Simulation summary

* GaAs0.125Sb0.875/In0.6875Ga0.3125As0.6875Sb0.3125, pseudomorphic on GaAs0.1875Sb0.8125(001): HSE06 with spin–orbit coupling CBO (In0.6875Ga0.3125As0.6875Sb0.3125 relative to GaAs0.125Sb0.875) -0.633 eV, VBO (GaAs0.125Sb0.875 relative to In0.6875Ga0.3125As0.6875Sb0.3125) 0.229 eV, calculated energy gap of GaAs0.125Sb0.875 0.594 eV, calculated energy gap of In0.6875Ga0.3125As0.6875Sb0.3125 0.190 eV
* In0.1875Al0.125Ga0.6875N/Al0.1875Ga0.8125N on ZnO(0001): HSE06 with spin–orbit coupling CBO (Al0.1875Ga0.8125N relative to In0.1875Al0.125Ga0.6875N) 0.490 eV, calculated energy gap of In0.1875Al0.125Ga0.6875N 2.722 eV, calculated energy gap of Al0.1875Ga0.8125N 3.342 eV